We ran r2SCAN on TiCoPtZn [F-43m, No. 216] and found that its net spin moment is 0.00 μ_B/atom.

When Li2PtH6 [Fm-3m, No. 225] is calculated with r2SCAN, the electron effective mass is 0.39 mₑ.

We ran r2SCAN + spin-orbit coupling on free holes in BaSrGaGeN [P21/m, No. 11] (remark: The undoped crystal's own electrons and holes change the coefficient by 10 μV/K or more up to 10¹⁹ per cm³ at 300 K, up to 10²⁰ at 600 K and up to 10²⁰ at 900 K, and the second set's often at heavier doping and lower temperature too. Those values hang on the gap, and on giving electrons and holes the same relaxation time. r2SCAN usually makes a gap too narrow. HSE06 gives these bands a gap of 0.37 eV) and found that its S (600 K, doping 1e+18 cm⁻³) is 94 μV/K, its S (600 K, doping 1e+19 cm⁻³) is 129 μV/K, its S (600 K, doping 1e+20 cm⁻³) is 156 μV/K and its S (600 K, doping 1e+21 cm⁻³) is 30 μV/K.

We ran r2SCAN on the (110) surface of YScAl4 [F-43m] (ending in half a plane of Al over YScAl2) and found that its direction-averaged surface stress (tensile positive) is 0.8 N/m.

We ran r2SCAN+rVV10 with HSE06 band edges on the tetragonal Ta2Se(001)/TiO2(100) (P42/mnm) contact (remark: this method failed a lab check: a barrier's change between two metals on one substrate) and found that its n-type Schottky barrier is 0.47 eV and its p-type Schottky barrier is 2.90 eV.

When SiGe7 [I-42m, No. 121] is calculated with BEEF-vdW, the formation energy from the elements is 0.01 eV per atom.

We ran HSE06 on chalcopyrite AgGaSe2 [I-42d] and found that its absorption edge at α = 10 μm⁻¹ is 2.971 eV, its reflectivity R(λ = 589 nm) is 22.36 %, its refractive index at 589 nm is 2.775, its refractive index at 193 nm is 2.257 and its k at 193 nm is 1.488. Experimentally, it has a refractive index of 2.57 (chalcopyrite).

We ran r2SCAN on ZrIr3B4 [P63/m, No. 176] and found that its maximum phonon wavenumber is 839 cm^-1, its DOS-weighted average phonon frequency ωav is 327 cm^-1, its equivalent Debye temperature for the first phonon frequency moment is 627 K, its largest phonon band gap is 50 cm^-1, its energy of zero-point lattice vibrations is 60.8 meV/atom and its specific heat cv at 298 K is 0.221 J/g·K.